Simulation summary

| formula | symmetry | method | remark | result |
|---|---|---|---|---|
| BrI<sub>2</sub>Li<sub>2</sub>Na | I4/mmm, tetragonal | PET-OMat-S (machine-learned potential) | - | unit-cell volume 329.8 Å³; number of formula units Z 2 |
| MoNb<sub>2</sub>S<sub>4</sub>Se<sub>2</sub> | Cm, monoclinic | r²SCAN+rVV10 | - | cell volume V (18 atoms) 360.0 Å³; volume per atom 20.00 Å³ |
| Al<sub>3</sub>Pt<sub>5</sub> | Cmmm, orthorhombic | vdW-DF-cx | - | volume of the conventional unit cell (16 atoms) 234.3 Å³ |
| osbornite (NTi) | - | r²SCAN+D3(BJ)-ATM | - | unit-cell volume (8 atoms) 75.29 Å³; volume per atom 9.411 Å³ |
| Al<sub>4</sub>LaNb | F-43m, cubic | r²SCAN-L | - | unit cell volume (24 atoms) 454.4 Å³ |
| O<sub>4</sub>SiTi | R3m, rhombohedral | DFT (PBE) | - | conventional cell volume (hexagonal axes) 1499 Å³; number of formula units Z 12; volume per atom 20.82 Å³ |
| C<sub>7</sub>GeSi<sub>4</sub> | P-6, hexagonal | GFN1-xTB (tight binding) | doubtful: it relaxed to a cell whose proportions differ from the given one's by over 8% | volume of the unit cell (12 atoms) 180.7 Å³; volume per atom 15.06 Å³ |
| SrEuAu2P2 | Imm2 | SOGGA | - | volume of the conventional unit cell (24 atoms) 513.5 Å³ |
| CdNi<sub>6</sub>Ta | P4/mmm, tetragonal | r²SCAN+rVV10 | - | conventional cell volume 96.56 Å³; number of atoms in the cell 8; volume per atom 12.07 Å³ |
| 4H-SiC | P63mc | WC | - | unit cell volume 83.03 Å³; number of formula units Z 4 |
| PbTi2SnO6 | Amm2 | r2SCAN meta-GGA | - | volume of the unit cell (20 atoms) 268.8 Å³ |
| Ti4Co6Rh2In3Ge | R-3m | r2SCAN meta-GGA | - | unit cell volume (hexagonal axes) 688.8 Å³; number of formula units Z 3 |